DFT (r2SCAN) predicts that Ni<sub>5</sub>Al<sub>3</sub> (Cmmm, #65) has a ħω_p of 4.1 eV, an RMS Fermi speed of 0.40 ×10⁶ m/s, an electron–phonon coupling-weighted log-average phonon energy ħω_log of 21 meV, an α²F(ω)/ω-weighted RMS phonon energy of 25 meV, an EPC constant λ × second moment of the phonon energy ⟨ω²⟩ of 120 meV² and an energy below which phonons contribute 50% of the EPC constant λ of 22 meV.

DFT (r2SCAN) predicts that ScAu<sub>2</sub> (I4/mmm, #139) has a Drude plasma frequency in the a direction of 4.8 eV and a c-axis plasma frequency of 4.2 eV.

DFT (r2SCAN) predicts that YPd<sub>2</sub>Si (Pnma, #62) has a Drude plasma frequency in the a direction of 2.3 eV, a plasma frequency along the b axis of 3.0 eV and a c-axis plasma frequency of 1.9 eV.

PBEsol+SOC gives IrGe (Pnma, #62) a ħω_p of 4.5 eV, an RMS Fermi speed of 0.45 ×10⁶ m/s, an electron–phonon coupling-weighted log-average phonon energy ħω_log of 8.9 meV, an α²F(ω)/ω-weighted RMS phonon energy of 14 meV, an EPC constant λ × second moment of the phonon energy ⟨ω²⟩ of 150 meV² and an energy below which phonons contribute 50% of the EPC constant λ of 8.2 meV.

PBEsol+SOC predicts that La3PbC (Pm-3m) has a ħω_p of 2.8 eV, an RMS Fermi speed of 0.40 ×10⁶ m/s, a N(E<sub>F</sub>) for both spins of 0.51 per eV per atom, an electron-phonon coupling parameter λ<sub>ep</sub> of 0.73, an electron–phonon transport coupling constant λ<sub>tr</sub> of 0.76 and a phonon energy ħω where cumulative λ<sub>tr</sub>(ω) reaches λ<sub>tr</sub>/2 of 10 meV.

DFT (r2SCAN) gives La<sub>8</sub>As<sub>4</sub>PS<sub>3</sub> (R-3m, #166) a ħω_p of 3.8 eV, an RMS Fermi speed of 0.69 ×10⁶ m/s, an electron–phonon coupling-weighted log-average phonon energy ħω_log of 17 meV, an α²F(ω)/ω-weighted RMS phonon energy of 19 meV, an EPC constant λ × second moment of the phonon energy ⟨ω²⟩ of 84 meV² and an energy below which phonons contribute 50% of the EPC constant λ of 16 meV.

PBEsol+SOC gives Li<sub>5</sub>Tl<sub>2</sub> (R-3m, #166) a Drude plasma frequency in the a direction of 5.4 eV and a c-axis plasma frequency of 4.7 eV.

DFT-PBEsol gives SrFeNiAs2 (I-4m2) a plasma energy of the carriers of each spin of 1.8 eV, a single-spin density of states at the Fermi energy of 0.24 per eV per atom, an electron–phonon coupling constant λ for each spin channel of 0.42 and a λ<sub>tr</sub> (each spin) of 0.44.

DFT-PBEsol gives NiPt (R-3m) a majority-spin plasma energy of 5.0 eV, a majority-spin electronic density of states N_↑(E<sub>F</sub>) of 0.20 per eV per atom, an e–ph coupling parameter λ<sub>maj</sub> of majority-spin electrons of 0.12, a transport EPC parameter in the majority spin channel of 0.12, a minority-spin plasma energy of 5.1 eV and a N(E<sub>F</sub>) for minority spin of 1.39 per eV per atom.

DFT (r2SCAN) predicts that Rh2ZnIn (P4/mmm) has a ħω_p of 5.4 eV, an RMS Fermi speed of 0.73 ×10⁶ m/s, an electron–phonon coupling-weighted log-average phonon energy ħω_log of 15 meV, an α²F(ω)/ω-weighted RMS phonon energy of 17 meV, an EPC constant λ × second moment of the phonon energy ⟨ω²⟩ of 28 meV² and an energy below which phonons contribute 50% of the EPC constant λ of 16 meV.

DFT (r2SCAN) predicts that TiRhPdCu (Pmmm) has a ħω_p of 2.8 eV, an RMS Fermi speed of 0.46 ×10⁶ m/s, a N(E<sub>F</sub>) for both spins of 0.19 per eV per atom, an electron-phonon coupling parameter λ<sub>ep</sub> of 0.09, an electron–phonon transport coupling constant λ<sub>tr</sub> of 0.11 and a phonon energy ħω where cumulative λ<sub>tr</sub>(ω) reaches λ<sub>tr</sub>/2 of 23 meV.

PBEsol+SOC gives ScRe<sub>2</sub> (P6<sub>3</sub>/mmc, #194) a Drude plasma frequency in the a direction of 3.8 eV and a c-axis plasma frequency of 3.7 eV.

DFT (r2SCAN) predicts that B2 ZrOs has a ħω_p of 4.8 eV, an RMS Fermi speed of 0.93 ×10⁶ m/s, an electron–phonon coupling-weighted log-average phonon energy ħω_log of 20 meV, an α²F(ω)/ω-weighted RMS phonon energy of 22 meV, an EPC constant λ × second moment of the phonon energy ⟨ω²⟩ of 53 meV² and an energy below which phonons contribute 50% of the EPC constant λ of 20 meV.

DFT (r2SCAN) gives anti-CdI2-type ditantalum carbide a ħω_p of 3.8 eV, an RMS Fermi speed of 0.61 ×10⁶ m/s, a N(E<sub>F</sub>) for both spins of 0.21 per eV per atom, an electron-phonon coupling parameter λ<sub>ep</sub> of 0.19, an electron–phonon transport coupling constant λ<sub>tr</sub> of 0.20 and a phonon energy ħω where cumulative λ<sub>tr</sub>(ω) reaches λ<sub>tr</sub>/2 of 19 meV.

DFT (r2SCAN) predicts that YSc6S8 (Fm-3m) has a ħω_p of 4.4 eV, an RMS Fermi speed of 0.62 ×10⁶ m/s, a N(E<sub>F</sub>) for both spins of 0.37 per eV per atom, an electron-phonon coupling parameter λ<sub>ep</sub> of 0.43, an electron–phonon transport coupling constant λ<sub>tr</sub> of 0.59 and a phonon energy ħω where cumulative λ<sub>tr</sub>(ω) reaches λ<sub>tr</sub>/2 of 18 meV.

DFT (r2SCAN) gives BaPdSi (P2<sub>1</sub>3, #198) a ħω_p of 2.2 eV, an RMS Fermi speed of 0.47 ×10⁶ m/s, an electron–phonon coupling-weighted log-average phonon energy ħω_log of 16 meV, an α²F(ω)/ω-weighted RMS phonon energy of 22 meV, an EPC constant λ × second moment of the phonon energy ⟨ω²⟩ of 86 meV² and an energy below which phonons contribute 50% of the EPC constant λ of 15 meV.

DFT (r2SCAN) gives Hf<sub>2</sub>ZrN<sub>2</sub> (R-3m, #166) a Drude plasma frequency in the a direction of 3.0 eV and a c-axis plasma frequency of 4.2 eV.

DFT-PBEsol predicts that CuCr2Se4 (Fd-3m) has a majority-spin plasma energy of 1.2 eV, a majority-spin electronic density of states N_↑(E<sub>F</sub>) of 0.23 per eV per atom, an e–ph coupling parameter λ<sub>maj</sub> of majority-spin electrons of 0.48, a transport EPC parameter in the majority spin channel of 0.47, a minority-spin plasma energy of 1.0 eV and a N(E<sub>F</sub>) for minority spin of 0.049 per eV per atom.

DFT (r2SCAN) predicts that Sc<sub>2</sub>AsTe (P6<sub>3</sub>/mmc, #194) has a Drude plasma frequency in the a direction of 3.9 eV and a c-axis plasma frequency of 1.1 eV.

DFT-PBEsol gives Ta<sub>2</sub>FeB<sub>2</sub> (P4/mbm, #127) a plasma energy of the carriers of each spin of 2.4 eV, a single-spin density of states at the Fermi energy of 0.19 per eV per atom, an electron–phonon coupling constant λ for each spin channel of 0.34 and a λ<sub>tr</sub> (each spin) of 0.37.

PBEsol+SOC predicts that Hf<sub>5</sub>Ge<sub>3</sub> (P6<sub>3</sub>/mcm, #193) has a Drude plasma frequency in the a direction of 2.4 eV and a c-axis plasma frequency of 3.6 eV.

DFT (r2SCAN) predicts that ScAu<sub>3</sub> (Pmmn, #59) has a ħω_p of 4.8 eV, an RMS Fermi speed of 0.66 ×10⁶ m/s, a N(E<sub>F</sub>) for both spins of 0.37 per eV per atom, an electron-phonon coupling parameter λ<sub>ep</sub> of 0.29, an electron–phonon transport coupling constant λ<sub>tr</sub> of 0.29 and a phonon energy ħω where cumulative λ<sub>tr</sub>(ω) reaches λ<sub>tr</sub>/2 of 8.8 meV.

PBEsol+SOC gives trimolybdenum heptaantimonide (Mo<sub>3</sub>Sb<sub>7</sub>) (Im-3m, #229) a ħω_p of 2.0 eV, an RMS Fermi speed of 0.18 ×10⁶ m/s, an electron–phonon coupling-weighted log-average phonon energy ħω_log of 14 meV, an α²F(ω)/ω-weighted RMS phonon energy of 16 meV, an EPC constant λ × second moment of the phonon energy ⟨ω²⟩ of 240 meV² and an energy below which phonons contribute 50% of the EPC constant λ of 14 meV.

DFT (r2SCAN) predicts that Nb<sub>2</sub>CS MAX phase has a Drude plasma frequency in the a direction of 5.7 eV and a c-axis plasma frequency of 2.8 eV.

DFT (r2SCAN) gives BaZn2Si2 (I4/mmm) a Drude plasma frequency in the a direction of 4.2 eV and a c-axis plasma frequency of 3.2 eV.

DFT (r2SCAN) gives TmNiGe<sub>3</sub> (Cmmm, #65) a ħω_p of 4.3 eV, an RMS Fermi speed of 0.72 ×10⁶ m/s, a N(E<sub>F</sub>) for both spins of 0.24 per eV per atom, an electron-phonon coupling parameter λ<sub>ep</sub> of 0.51, an electron–phonon transport coupling constant λ<sub>tr</sub> of 0.49 and a phonon energy ħω where cumulative λ<sub>tr</sub>(ω) reaches λ<sub>tr</sub>/2 of 12 meV.